Simulation summary

According to DFT-r2SCAN, Al3Au2NiZr2Hf (Amm2, #38) has a reflectance at 450 nm of 50 %, a reflectance at 550 nm of 54 %, a reflectance at 633 nm of 54 % and a reflectance at 650 nm of 53 %.
According to DFT-r2SCAN, In3Rh2Nb3 (P-62m, #189) has a reflectance at 450 nm of 51 %, a reflectance at 550 nm of 55 %, a reflectance at 633 nm of 57 % and a reflectance at 650 nm of 58 %.
According to DFT-r2SCAN, MnRu2Ir5 (I4/mmm) has a reflectance at 450 nm of 71 %, a reflectance at 550 nm of 72 %, a reflectance at 633 nm of 73 % and a reflectance at 650 nm of 73 %.
At the DFT-r2SCAN level, AlCrGe (Fdd2, #43) shows a reflectance at 450 nm of 52 %, a reflectance at 550 nm of 48 %, a reflectance at 633 nm of 47 % and a reflectance at 650 nm of 47 %.